Simulation summary

According to rev-vdW-DF2, Pb3C2Ge (#156) has a unit cell volume (Z = 2) of 277.2 Å³.
At the optB86b-vdW level, Pd3S4Br2 (#12) shows a unit cell volume (Z = 2) of 381.4 Å³ and a volume per atom of 21.19 Å³.
At the SevenNet-0 (machine-learned potential) level, MgLa2NbO6 (R-3) shows a unit cell volume (hexagonal axes) of 391.7 Å³ and a number of atoms in the cell of 30.
At the r²SCAN level, MnBeP (#62) shows a unit cell volume (12 atoms) of 143.0 Å³.
At the r2SCAN+U+rVV10 level, CsRb2Mn3Cl9 (#166) shows a unit cell volume (hexagonal axes, 45 atoms) of 1191 Å³.
At the PBEsol level, Sn2In2Se5 (Cm) shows a unit cell volume of 469.0 Å³ and a number of formula units Z of 2.
At the MACE-MPA-0 (machine-learned potential) level, MoPd2Co3Si3 (#38) shows a unit cell volume (Z = 2) of 222.9 Å³.
At the PET-OMat-S (machine-learned potential) level, TlInAsI (#69) shows a unit cell volume of 1071 Å³ and a number of formula units Z of 8.
According to MS0, LuAuSi (#187) has a unit cell volume of 110.7 Å³ and a number of atoms in the cell of 6.
According to r²SCAN, TaV3Mo2Os2 (#224) has a unit cell volume of 232.8 Å³, a number of atoms in the cell of 16 and a volume per atom of 14.55 Å³.
At the LDA level, TaNb2C3 (#71) shows a unit cell volume of 130.2 Å³ and a number of atoms in the cell of 12.
According to r²SCAN, Nb2Pb (#139) has a unit cell volume of 119.3 Å³ and a number of formula units Z of 2.
According to CHGNet 0.3.0 (machine-learned potential), Hf2Zr2TiO10 (R3m) has a unit cell volume (hexagonal axes) of 486.0 Å³, a number of formula units Z of 3 and a volume per atom of 10.80 Å³.
According to r2SCAN+D4, ZrNbBi2 (P4mm) has a unit cell volume (Z = 1) of 105.7 Å³.
At the PBEsol level, Mg2Hg4S2TeSe3 (#8) shows a unit cell volume of 662.8 Å³ and a number of formula units Z of 2.
At the PET-MAD-S 1.6 (machine-learned potential) level, Ge8SSe3Te4 (R-3m) shows a unit cell volume (hexagonal axes) of 1163 Å³ and a number of formula units Z of 3.